Calculated properties

crystal, space group, case, method, remark, result, experiment
Cr2Mn3Te8, "P-3m1, trigonal", -, r2SCAN with spin–orbit coupling, -, magnetocrystalline anisotropy energy per unit volume 2.87 MJ/m³; E_MCA 1.2 meV per magnetic atom; magnetocrystalline anisotropy field μ₀H_A 12 T; magnetic hardness parameter κ 3.23; BH_max limit 69 kJ/m³; spin magnetization μ₀M 0.59 T, -
gamma-TiH, P42/mmc, -, r2SCAN, -, shear elastic modulus 44.0 GPa; tensile modulus 119 GPa; ν 0.35; ρ 4.10 g/cm3; bulk modulus 136 GPa; universal anisotropy index A^U 6.3, -
AuHf2Si2, "P4/mbm, tetragonal", -, r2SCAN, -, electronic density of states N(EF) with SO coupling 0.38 per eV per atom, -
MnAgNa2Cl5, "Cmc21, orthorhombic", -, r2SCAN+U shifted to the HSE06 gap, -, refractive index along the a axis at 589 nm 1.73; index of refraction along b at a wavelength of 589 nm 1.76; nc(589 nm) 1.74, -
Sc12PdIn3, P4/mmm, -, r2SCAN, -, net spin moment 0.3 μB per atom, -
Pt2NiSi, Fmmm, -, r2SCAN, -, zz component of the Ni electric-field-gradient tensor in its principal axis system -5.21 ×10²¹ V/m²; ηQ(Ni) 0.85; absolute value of the nuclear quadrupole coupling constant of nickel 20.4 MHz; highest-frequency Ni NQR line 11.4 MHz; zz component of the Si electric-field-gradient tensor in its principal axis system -2.39 ×10²¹ V/m²; ηQ(Si) 0.44, -
Ta1.75Nb0.25O5, "C2/c, monoclinic", random alloy, HSE06, -, theoretical band-gap energy (incl. SOC) 4.50 eV; theoretical minimum direct band gap 4.85 eV; theoretical bandgap bowing coefficient b 1.33 eV; Eg bowing b including spin-orbit effects 1.22 eV, -
Y2Au6Si3, P-62m, -, r2SCAN, -, mean atoms-in-molecules (AIM) basin volume for Y 15.6 Å3; mean atoms-in-molecules (AIM) basin volume for Au 23.8 Å3; mean atoms-in-molecules (AIM) basin volume for Si 13.1 Å3, -
ZnP2N4, "R-3, rhombohedral", -, r2SCAN, -, bulk modulus K 226 GPa, -
Cu11Ga, Cmmm, -, r2SCAN, -, ρ × λ (worst axis) 8.52 ×10⁻¹⁶ Ω m², -
"a-Si–N–O (36.4 at.% Si, 18.2 at.% N and 45.5 at.% O)", -, Br atom occupying an O site, HSE06, this method failed its lab check in oxides; a learned potential made the glass; HSE06 spreads holes too much in silica; the carrier often lies away from the defect, "std. dev. of the +1/0 charge transition level (above VBM, over sites) 0.70 eV", -
LuGd7O12, "I212121, orthorhombic", -, r2SCAN, -, √⟨u_a²⟩ of O at 298 K 0.078 Å; r.m.s. amplitude of vibration of oxygen parallel to the b axis at 298 K 0.077 Å; O c-axis RMS displacement at 298 K 0.078 Å, -
W2Si3O12, "Cccm, orthorhombic", -, PBEsol, -, theoretical electronic band gap 3.1 eV, -
I4/mmm Ca4As2O(001) on Pm-3m BaSnO3(100), -, -, r2SCAN+rVV10, -, work of separation 1.90 J m-2; closest atomic contact across the interface 2.33 Å; interface dipole potential 0.334 eV, -
AlTi4C2, "Cmcm, orthorhombic", -, r2SCAN, -, bulk modulus K 169 GPa, -
La2CaSe4(001) surface, "I-42d, tetragonal", "terminated by a half-occupied layer of La over 2 Se, from the bulk band edges", HSE06, -, surface IP 5.0 eV, -
Mg5Pt4Zn4, I4/m, -, r2SCAN, -, N_5d(EF) of Pt in states/(eV·Pt atom) 0.12; N_3d(EF) of Zn in states/(eV·Zn atom) 0.007, -
beta-NaFeO2-type ZnGeN2, -, -, r2SCAN, -, elastic compliance constant s11 at T = 0 K 3.68 1/TPa; elastic compliance constant s22 at T = 0 K 3.84 1/TPa; elastic compliance constant s33 at T = 0 K 2.96 1/TPa; elastic compliance constant s12 at T = 0 K -1.29 1/TPa; elastic compliance constant s13 at T = 0 K -0.52 1/TPa; elastic compliance constant s23 at T = 0 K -0.66 1/TPa, -
a-Cu0.74N0.26, -, -, r2SCAN, a learned potential made the glass, mass density 6.325 g/cm3; ⟨CN⟩ 8.667; mean bond length 2.404 Å; E_form 0.348 eV atom⁻¹, -
TaN (11-20) [P-62m] deposited on Zn2SnO4 (010) [Imma] [spinel (110)], -, -, r2SCAN+rVV10, -, closest atomic contact across the interface 2.18 Å, -
NbC, F-43m, -, PET-MAD-S 1.6 (machine-learned potential), -, enthalpy of formation -0.1 eV atom⁻¹, "NbC (NaCl type, Fm-3m): formation enthalpy -139.8 kJ/mol"
Bi2WO10Te2, "C2/c, monoclinic", holes, r2SCAN with spin–orbit coupling, -, (PF/τ)_max (300 K) 5.7 ×10¹⁰ W/(m K² s); (PF/τ)_max (600 K) 11 ×10¹⁰ W/(m K² s); (PF/τ)_max (900 K) 13 ×10¹⁰ W/(m K² s), -
Cs2IrCl2Br4, I4/mmm, -, v2-sregTM, -, net spin moment 0.1 μB per atom, -
SrGeTeO6, P312, -, r2SCAN, -, shear elastic modulus 56.2 GPa; tensile modulus 144 GPa; ν 0.28; ρ 5.24 g/cm3; bulk modulus 102 GPa; universal anisotropy index A^U 1.2, -